trigonal Ga<sub>3</sub>Sr<sub>3</sub>Ge<sub>2</sub>SbO<sub>14</sub> (No. 150), V<sub>Ge</sub><sup>×</sup> center, under germanium-rich conditions / DFT (r2SCAN) / net magnetic moment change Δμ: 0.0 μB
tetragonal TaTiC<sub>2</sub> (No. 123), V<sub>Ta</sub><sup>×</sup> center, under tantalum-rich conditions / DFT (r2SCAN) (remark: ends as Ti on Ta's site beside a vacancy of Ti) / net magnetic moment change Δμ: 0.0 μB
monoclinic Cr<sub>3</sub>P<sub>2</sub>O<sub>8</sub> (No. 14), V<sub>O</sub><sup>×</sup> center, 4e site (0.22, 0.67, 0.82), under O-rich conditions / r2SCAN+U / net magnetic moment change Δμ: 0.0 μB
benitoite-type TiBaSi<sub>3</sub>O<sub>9</sub>, V<sub>Si</sub><sup>×</sup> center, under silicon-rich conditions / DFT (r2SCAN) / net magnetic moment change Δμ: 0.0 μB
trigonal Nb<sub>2</sub>CoBa<sub>3</sub>O<sub>9</sub> (No. 164), V<sub>Co</sub><sup>×</sup> center, under cobalt-rich conditions / r2SCAN+U / net magnetic moment change Δμ: 1 μB
pentahydroborite (CaB<sub>2</sub>O(OH)<sub>6</sub>·2H<sub>2</sub>O), V<sub>Ca</sub><sup>×</sup> center, under calcium-rich conditions / r2SCAN+rVV10 / net magnetic moment change Δμ: 0.0 μB
monoclinic NbFeO<sub>4</sub> (No. 12), V<sub>Fe</sub><sup>×</sup> center, under iron-rich conditions / r2SCAN+U / net magnetic moment change Δμ: 2 μB
orthorhombic Nb<sub>2</sub>BaO<sub>6</sub> (No. 55), V<sub>Ba</sub><sup>×</sup> center, under barium-rich conditions / DFT (r2SCAN) / net magnetic moment change Δμ: 0.0 μB
monoclinic V<sub>4</sub>BaO<sub>9</sub> (No. 13), v<sub>V</sub><sup>×</sup> center, at (0.43, 0.25, 0.05), Wyckoff 4g, in the V-rich regime / r2SCAN+U / net magnetic moment change Δμ: 1 μB
CoCrO4 (Cmcm), neutral Cr vacancy, Cr-rich / r2SCAN+U / net magnetic moment change Δμ: 2 μB
trigonal Nb<sub>2</sub>NiBa<sub>3</sub>O<sub>9</sub> (No. 164), V<sub>Ni</sub><sup>×</sup> center, under nickel-rich conditions / r2SCAN+U / net magnetic moment change Δμ: 0.2 μB
MgSeO4 (Cmcm), neutral Se vacancy, Se-rich / DFT (r2SCAN) / net magnetic moment change Δμ: 0.0 μB
orthorhombic MoYO<sub>3</sub> (No. 62), V<sub>Y</sub><sup>×</sup> center, under yttrium-rich conditions / r2SCAN+U / net magnetic moment change Δμ: 1 μB
alpha-ZrBaF<sub>6</sub>, V<sub>Zr</sub><sup>×</sup> center, under zirconium-rich conditions / DFT (r2SCAN) / net magnetic moment change Δμ: 0.0 μB